According to r2SCAN linear response, mean field, NiFe7 (Im-3m) (transition: Curie) has a MFA Curie temperature from linear-response Jij of 2313 K.